First-principles data

Within r2SCAN, In4AuPtBa2 [Amm2] is found to have a formation energy per atom of -0.70 eV/atom.
Within r2SCAN, Na2PbGeCl6 [R3] is found to have a formation energy per atom of -1.50 eV/atom.
RhKSe2 [R-3m] was studied in r2SCAN+rVV10, where its formation energy per atom equals -0.87 eV/atom.
Within r2SCAN+U+rVV10, MnFeO2(OH) [Pmmn] is found to have a formation energy per atom of -1.54 eV/atom.
Within r2SCAN, Al4InAsSb4 [Imm2] is found to have a formation energy per atom of -0.30 eV/atom.
GaInSr2O5 [Cmc2_1] was studied in r2SCAN, where its formation energy per atom equals -2.48 eV/atom.
Within r2SCAN+U, V3CoO8 [P1] is found to have a formation energy per atom of -2.17 eV/atom.
AgKCO3 [Pcca] was studied in LDA (remark: doubtful: it includes the strain energy of another functional's geometry), where its formation energy per atom equals -1.53 eV/atom.
In3AlSb4 [P-43m] was studied in SCAN+rVV10, where its formation energy per atom equals -0.15 eV/atom.
Within r2SCAN, La2CuS4 [P21/c] is found to have a formation energy per atom of -1.90 eV/atom.
AuLuEuTe3 [P2_1/m] was studied in r2SCAN+rVV10, where its formation energy per atom equals -1.31 eV/atom.
Within r2SCAN, BaPtP [P-6m2] is found to have a formation energy per atom of -1.19 eV/atom.
Within HSE06+D3, PbAg2TeSe2 [Cmc2_1] is found to have a formation energy per atom of -0.06 eV/atom.
Within r2SCAN, ZnCaSbH [P3m1] is found to have a formation energy per atom of -0.65 eV/atom.
Al3PtRu2 [Cmmm] was studied in r2SCAN, where its formation energy per atom equals -0.95 eV/atom.
Within PBEsol, Hf2Co2Ag [P4/mbm] is found to have a formation energy per atom of -0.28 eV/atom.
Within r2SCAN+rVV10, C3H9Cl4SSb [C2/c] is found to have a formation energy per atom of -0.47 eV/atom.
Within HSE06, IrCuGa4 [P4/mmm] is found to have a formation energy per atom of -0.28 eV/atom.
Al2In3P4Sb [R3m] was studied in PBEsol, where its formation energy per atom equals -0.23 eV/atom.
Within HSE06+D3, Eu3Sb4S9 [Pnma] is found to have a formation energy per atom of -1.15 eV/atom.
Within r2SCAN, Ba2Sr6RhIr [Fm-3m] is found to have a formation energy per atom of -0.12 eV/atom.
PbMgBa [P4/nmm] was studied in SCAN, where its formation energy per atom equals -0.67 eV/atom.
Within r2SCAN+rVV10, Ga2GeS [I-42d] is found to have a formation energy per atom of -0.37 eV/atom.
Sn3ZrSe6Te2 [P3m1] was studied in MACE-MPA-0 (machine-learned potential) (remark: doubtful: it includes the strain energy of another functional's geometry), where its formation energy per atom equals -0.53 eV/atom.
Within r2SCAN, IrLa2Si [Amm2] is found to have a formation energy per atom of -0.83 eV/atom.
YPdZnGe2 [I-4m2] was studied in r2SCAN, where its formation energy per atom equals -0.70 eV/atom.
Ga6InZn [P4/mmm] was studied in r2SCAN, where its formation energy per atom equals 0.14 eV/atom.
Within PET-OMAD-S (machine-learned potential), TaTi4C5 [I4/m] is found to have a formation energy per atom of -0.94 eV/atom.
Within r2SCAN, Rh6Mg5Sc [Cmmm] is found to have a formation energy per atom of -0.60 eV/atom.
Within r2SCAN+rVV10, C16H20ClNO2 [P-1] is found to have a formation energy per atom of -0.19 eV/atom.
InLi5Se4 [Pmmn] was studied in r2SCAN, where its formation energy per atom equals -1.25 eV/atom.
Al5NiSc3 [P-62m] was studied in LDA, where its formation energy per atom equals -0.58 eV/atom.